We ran PET-MAD-S 1.6 (machine-learned potential) on AlSbO<sub>4</sub> (P3<sub>1</sub>21, trigonal) and found that its volume of the conventional unit cell is 279.5 Å³ and its number of formula units Z is 3.

When TaIr (Pnma, orthorhombic) is calculated with PBE, the unit-cell volume is 135.0 Å³ and the number of atoms in the cell is 8.

When MgCl2 (P-4m2) is calculated with PET-OMat-S+D3(BJ) (machine-learned potential), the unit cell volume (Z = 1) is 77.95 Å³.

We ran PBEsol on Na<sub>2</sub>PuCl<sub>6</sub> (C2/m, monoclinic) and found that its unit-cell volume (Z = 2) is 514.8 Å³.

When EuGeSi<sub>3</sub>O<sub>9</sub> (P-6c2, hexagonal) is calculated with PBE+U, the unit cell volume (28 atoms) is 360.6 Å³ and the volume per atom is 12.88 Å³.

When ThCCl (C2/m) is calculated with r2SCAN+rVV10, the unit cell volume (12 atoms) is 260.0 Å³.

When ZrPtSi (F-43m, cubic) is calculated with PBEsol, the cell volume V is 224.9 Å³ and the number of atoms in the cell is 12.

When Li<sub>3</sub>Bi (P6<sub>3</sub>/mmc, hexagonal) is calculated with PET-OMat-S (machine-learned potential), the volume of the unit cell is 169.9 Å³, the number of atoms in the cell is 8 and the volume per atom is 21.23 Å³.

When LiBiHfZrO<sub>6</sub> (I-4, tetragonal) is calculated with PBE, the cell volume (20 atoms) is 267.4 Å³ and the volume per atom is 13.37 Å³.

We ran PET-OMat-S+D3(BJ) (machine-learned potential) on ZrP<sub>2</sub>O<sub>6</sub>H<sub>2</sub> (P-3m1, trigonal) and found that its unit-cell volume is 138.7 Å³ and its number of atoms in the cell is 11.

When BiSeO (I4/mmm, tetragonal) is calculated with PBEsol+D3, the conventional cell volume (12 atoms) is 242.7 Å³.

We ran r2SCAN+rVV10 on BaCuP (P6<sub>3</sub>/mmc, hexagonal) and found that its unit cell volume is 275.3 Å³, its number of formula units Z is 4 and its volume per atom is 22.94 Å³.

We ran PBEsol on spinel CuTi<sub>2</sub>S<sub>4</sub> (Fd-3m, cubic) and found that its cell volume (56 atoms) is 961.0 Å³.

When TiWN<sub>2</sub> (R-3m, rhombohedral) is calculated with PET-OMAD-S (machine-learned potential), the unit cell volume (hexagonal axes, 12 atoms) is 115.4 Å³.

When Zr<sub>6</sub>IrGe<sub>2</sub> (P-62m, hexagonal) is calculated with r2SCAN, the unit cell volume (Z = 1) is 182.3 Å³.

We ran PBEsol on Au<sub>2</sub>HgSiS<sub>2</sub>Se<sub>2</sub> (Fmm2, orthorhombic) and found that its conventional cell volume is 740.5 Å³, its number of atoms in the cell is 32 and its volume per atom is 23.14 Å³.